{"compound": "NaBa3Tc2O9", "space_group": "P-3m1", "method": "r2SCAN", "energy above hull [meV/atom]": 0.0, "cohesive energy [eV/atom]": 5.41, "states at Fermi level [per eV per atom]": 0.22, "unenhanced Sommerfeld coefficient [mJ/(mol K²)]": 7.8, "density [g/cm³]": 6.24}
{"compound": "tetragonal AlRh12Fe3", "space_group": "P4/mmm, no. 123", "method": "r2SCAN", "energy above hull [meV/atom]": 44, "cohesive energy [eV/atom]": 5.38, "states at Fermi level [per eV per atom]": 0.87, "unenhanced Sommerfeld coefficient [mJ/(mol K²)]": 32.6, "density [g/cm³]": 10.98}